Compound; Space group; Method; Remark; Magnetic moment [μB per formula unit]
La12In3Bi; P4/mmm; r²SCAN; -; 3.32
CsNb4O10; P-1; r²SCAN; the magnetic order is undecided; 0.93
Fe3NiS6; R-3; HSE; "doubtful; another spin order may be lower"; 5.99
GeCrTe3; R-3; r2SCAN+D3(BJ); -; 3.0
GdPd; Cmcm; HSE; -; 7.4
Th3Cu3Sb4; I-43d; r²SCAN; -; 0.00
ScMoB4; P6/mmm; r²SCAN; -; 0.00
Ba6ThO8; Fm-3m; HSE; -; 0.00
(C4H8O2)(Cl2); C2/m; revPBE+D3; -; 0.00
LaFe; Fmmm; r2SCAN+rVV10; -; 0.00
Sc2Os3Co2B4; Pbam; GGA-PBE; -; 0.00
D019 Mn3Ga; P63/mmc; r²SCAN; -; 3.8
ScSiTe3; R-3; HSE06+D3; -; 0.00
FrYbCuS3; Cmcm; r2SCAN+rVV10; -; 0.00
La5AsTe4; Immm; r²SCAN; -; 0.00
iron mononitride (FeN); Fm-3m; PW91; not the ground state; 2.14
LaEuPd6Au4; Immm; r²SCAN; another spin order may be lower; 6.82
bismuth trioxide (Bi2O3); Pccn; HSE; -; 0.00
YAu3F6; P-31m; r²SCAN; -; 0.00
CsMnPdCl5; Imma; GGA-PBE; -; 0.00
FrTlLu2Se4; P2/m; HSEsol; -; 0.00
Ti4BCS2; P-3m1; r²SCAN; -; 0.00
SnMoN2Br2; P-6m2; WC; "doubtful; another spin order may be lower"; 1.02
C8H16MnN8O6; P21/c; r2SCAN+rVV10; -; 5.00